DFT results

According to r2SCAN+rVV10, Co₂Si(001) [Pnma] on an YOF(0001) [R3̄m] substrate, fit 2 has a shortest nearest-neighbour distance across the interface of 2.20 Å and a dipole potential step across the interface of 0.968 eV.
At the r2SCAN+rVV10 level, TaB₂(101̄1) [P6/mmm] on a CuAlTe₂(110) [I4̄2d] substrate shows a shortest nearest-neighbour distance across the interface of 2.08 Å and a dipole potential step across the interface of -0.0937 eV.